Simulation summary

When lanthanum nickel germanide (LaNi₂Ge₂) (I4/mmm) is calculated with GGA-PBEsol, the volume of the conventional unit cell (Z = 2) is 168.8 Å³.

We ran SevenNet-0 (machine-learned potential) on Cd3Zn4O7 (Imm2) and found that its unit cell volume (Z = 2) is 398.6 Å³.

When ZrRuCoAl intermetallic (F4̄3m) is calculated with GGA-PBEsol, the cell volume is 228.7 Å³ and the number of formula units Z is 4.

When half-Heusler LaPtBi is calculated with RPBE+U, the unit-cell volume (Z = 4) is 346.7 Å³ and the volume per atom is 28.89 Å³.

When Ni3CoSe4 (P-43m) is calculated with r²SCAN, the conventional cell volume is 149.0 Å³ and the number of atoms in the cell is 8.

When Ga₆AsN₅ (P31m) is calculated with GGA-PBE, the unit cell volume is 159.9 Å³ and the number of formula units Z is 1.

When indium aluminum nitride (InAlN₂) (Pca2₁) is calculated with r²SCAN, the unit cell volume (16 atoms) is 202.6 Å³ and the volume per atom is 12.66 Å³.

We ran r2SCANh on Ag₂₄OS₇Br₈ (P1̄) and found that its unit cell volume (Z = 1) is 872.4 Å³.

When Sc2AuAg3 (P4mm) is calculated with SevenNet-0 (machine-learned potential), the volume of the unit cell is 114.2 Å³, the number of atoms in the cell is 6 and the volume per atom is 19.03 Å³.

When molybdenum vanadium platinum telluride (MoVPt₂Te₈) (P2) is calculated with r2SCAN+rVV10 (remark: doubtful), the cell volume (12 atoms) is 316.8 Å³ and the volume per atom is 26.40 Å³.

We ran r²SCAN on FeCo₃Ni₄ intermetallic (Amm2) and found that its unit cell volume is 171.7 Å³, its number of atoms in the cell is 16 and its volume per atom is 10.73 Å³.

When Sr4Mn3P5 (Amm2) is calculated with GGA-PBE, the conventional cell volume is 544.3 Å³ and the number of formula units Z is 2.

We ran WC on barium zirconium lead oxide (Ba₂ZrPbO₆) (Fm3̄m) and found that its volume of the unit cell is 602.2 Å³, its number of formula units Z is 4 and its volume per atom is 15.05 Å³.

We ran r²SCAN on hexagonal LiO (P63/mmc) and found that its unit cell volume (8 atoms) is 63.70 Å³.

When MgMnZn4Se6 (P-6) is calculated with SevenNet-0 (machine-learned potential), the volume of the unit cell is 277.9 Å³ and the number of atoms in the cell is 12.

When La₂Pt₈Cu₂Al₃Ga (Pm) is calculated with PET-OMat-S (machine-learned potential), the cell volume is 283.0 Å³ and the number of atoms in the cell is 16.